When ZrNi2As2 (I4/mmm, No. 139) is calculated with AM05, the formation energy per atom is -0.6 eV atom⁻¹.